DFT results

Ag2Al2Se3S in C2
functional: r2SCAN
V_zz at the Ag nucleus: 5.16 ×10²¹ V/m²
EFG asymmetry parameter η at the Ag site: 0.45
V_zz at the Al nucleus: -0.21 ×10²¹ V/m²
EFG asymmetry parameter η at the Al site: 0.34
magnitude of e²qQ/h at the Al site: 0.760 MHz
highest-frequency Al NQR line: 0.223 MHz

Nb3Ru in Fm-3m
functional: optB88-vdW
average volume per atom: 16.7 Å^3/atom

PrIF2 in R-3m
functional: HSE06
remark: 4f levels left out
theoretical smallest direct gap: 4.76 eV

Ba2O(SO4) in C2/m
functional: r2SCAN
splitting of the top two valence bands: 0.46 eV

ZrTi2TaN4 in P2/m
functional: r2SCAN
resistivity × MFP, worst axis: 6.68 ×10⁻¹⁶ Ω m²

C12H8MnN10 in P-1
functional: r2SCAN+rVV10
average on-site force constant of Mn: 122 N/m
average on-site force constant of C: 852 N/m
average on-site force constant of N: 600 N/m
average on-site force constant of H: 231 N/m

DyBi2O4Br in P4/mmm, at 600 K
functional: r2SCAN
phonon frequency at which cumulative κ_lat reaches 50% of the total: 57 cm-1
phonon frequency at which cumulative κ_lat reaches 90% of the total: 313 cm-1

MgIr5Zn6 in Immm
functional: r2SCAN
iridium 5d occupation number per atom: 8.5
occupied Ir 5d band centre relative to E_F: -2.36 eV
zinc 3d occupation number per atom: 10
occupied Zn 3d band centre relative to E_F: -7.06 eV

SrAg2Ge2 in I4/mmm
functional: r2SCAN
T_c assuming an effective Coulomb repulsion μ* of 0.10: 0.18 K
T_c assuming an effective Coulomb repulsion μ* of 0.16: 0.00 K

La6UO12 in R-3, +0.5% biaxial strain in the (0001) plane
functional: r2SCAN+SOC
theoretical band gap: 2.11 eV

Au2Mo2O7 in P-1
functional: PBEsol
transverse elastic wave velocity in the polycrystal: 1.324 km/s
Debye temperature from elastic wave velocities: 178.8 K

ZnAl10O16 in R3m, interstitial Zn, in the growth that favours it most
functional: r2SCAN with HSE06 band edges
remark: further charges may be stable
defect formation energy at mid-gap: 0.03 eV

Sr4Fe3O10 in P-1
functional: r2SCAN+U
J_s: 0.39 T

alpha-KHF2, Cu in an interstitial position
functional: DD-RSH-CAM
remark: further charges may be stable
charge-state transition level (3+/2+) referenced to the VBM: 0.78 eV
charge-state transition level (3+/2+) under the CBM: 13.25 eV
charge-state transition level (2+/1+) referenced to the VBM: 8.28 eV
charge-state transition level (2+/1+) under the CBM: 5.75 eV
charge-state transition level (1+/0) referenced to the VBM: 10.83 eV
charge-state transition level (1+/0) under the CBM: 3.20 eV

La2MgPd4Sb3 in P-4m2
functional: r2SCAN
elastic stiffness constant C11: 144 GPa
elastic stiffness constant C12: 54.8 GPa
elastic stiffness constant C13: 85.0 GPa
elastic stiffness constant C33: 125 GPa
elastic stiffness constant C44: 27.5 GPa
elastic stiffness constant C66: 31.7 GPa

ScCuB4 in Pbam
functional: r2SCAN
density of states at the Fermi energy: 0.31 per eV per atom

RhPtGe2 in P21/m
functional: r2SCAN
mean net atomic charge of Rh from Bader analysis: -0.39 e
mean net atomic charge of Pt from Bader analysis: -0.69 e
mean net atomic charge of Ge from Bader analysis: 0.54 e

MgCdSi2P4 in I-4
functional: DD-r2SCANH with spin-orbit coupling
DD-r²SCANH direct–fundamental gap difference E_g,dir − E_g: 0.00 eV

MoFe2P12 in Pbcn, H in an interstitial position
functional: DD-RSH-CAM
charge-state transition level (1+/0) referenced to the VBM: 0.52 eV
charge-state transition level (1+/0) under the CBM: 0.01 eV

CrRu3Ga2 in P4/mmm
functional: r2SCAN
Re(ε) at 633 nm: 0.99
ε″(633 nm): 27

Sc2Cr4In3C3 in C2/c
functional: r2SCAN
distance between the nearest chromium and carbon atoms: 2.03 angstrom
distance between the nearest scandium and carbon atoms: 2.26 angstrom
In–In nearest-neighbor distance: 2.89 angstrom

GaVO4 in C2/m, O vacancy defect, site 4i at 0.14 0 1.0
functional: r2SCAN with HSE06 band edges
charge-state transition level (2+/1+) referenced to the VBM: 2.50 eV
charge-state transition level (2+/1+) under the CBM: 1.21 eV

Fm-3m PbSe(100) on P-3m1 CaMg2N2(0001)
functional: r2SCAN+rVV10 with HSE06 band edges
VBM of PbSe relative to CaMg2N2: 0.20 eV

LaIr2Ge in I4_1/amd
functional: r2SCAN
average volume per atom: 19.8 Å^3/atom